First-principles data

Ca2MnPt3Ga4 (P-4m2) by r2SCAN => volume of the conventional unit cell (Z = 1) 187.2 Å³
tetragonal Cu2 Pb1 S4 Zn1 (I-42m) by r2SCAN => volume of the conventional unit cell 330.1 Å³, number of formula units Z 2, volume per atom 20.63 Å³
rhombohedral La2 Ni1 Rh3 (R-3m) by r2SCAN => volume of the conventional unit cell (hexagonal axes, Z = 3) 324.4 Å³, volume per atom 18.02 Å³
orthorhombic Li1 S4 Sc1 U1 (Imma) by r2SCAN => volume of the conventional unit cell 656.3 Å³, number of atoms in the cell 28
hexagonal Ag1 Sn1 (P6$_3$/mmc) by WC => volume of the conventional unit cell (Z = 2) 90.09 Å³
orthorhombic Pt1 Ru1 Sn1 Ti1 (Imm2) by HSE06 => volume of the conventional unit cell (8 atoms) 125.6 Å³
hexagonal Al1 B3 P4 (P-6m2) by PBE+D3(BJ) => volume of the conventional unit cell (8 atoms) 141.9 Å³
Zn2AlNO2 (Cmc21) by PBE0 => volume of the conventional unit cell 272.8 Å³, number of formula units Z 4, volume per atom 11.37 Å³